Q: What does r²SCAN give for BaLa<sub>2</sub>FeN<sub>4</sub> (Cmcm, No. 63)?
A: The average volume per atom is 17.7 Å3/atom.

Q: What does r²SCAN give for Ba<sub>3</sub>CaMg<sub>2</sub> (P4/mmm, No. 123)?
A: The average volume per atom is 46.2 Å3/atom.

Task: estimate the HSE06+D3(BJ) result for Ga<sub>7</sub>AlS<sub>8</sub> (P3m1, No. 156).
Answer: average volume per atom 20.8 Å3/atom

Task: estimate the LDA result for TiCo2Al2 (I4/mmm).
Answer: average volume per atom 12.5 Å3/atom

Task: estimate the r2SCAN+rVV10 result for Sc(OH)<sub>2</sub>Cl (P2<sub>1</sub>/m, No. 11).
Answer: average volume per atom 10.3 Å3/atom

Q: What does PET-MAD-S 1.6 (machine-learned potential) give for Pb<sub>6</sub>Sn<sub>2</sub>Te<sub>5</sub>S<sub>3</sub> (Cm, No. 8)?
A: The average volume per atom is 32.5 Å3/atom.

Q: What does HSE06+D3 give for HgCdTe<sub>2</sub> (Pbam, No. 55)?
A: The average volume per atom is 32.4 Å3/atom.

Q: What does r2SCAN+U give for K<sub>2</sub>Mn(OH)<sub>6</sub> (R-3, No. 148)?
A: The average volume per atom is 9.6 Å3/atom.

Q: What does r²SCAN give for Lu<sub>16</sub>HfZr<sub>15</sub>O<sub>56</sub> (Cm, No. 8)?
A: The average volume per atom is 15.8 Å3/atom.

Task: estimate the optB86b-vdW result for ZrWN<sub>2</sub> (P-6, No. 174).
Answer: average volume per atom 11.7 Å3/atom

Q: What does r²SCAN give for Mg4AuCu3 (P4/mmm)?
A: The average volume per atom is 15.8 Å3/atom.

Q: What does GGA-PBEsol give for GaAl<sub>2</sub>N<sub>3</sub> (I-4m2, No. 119)?
A: The average volume per atom is 10.8 Å3/atom.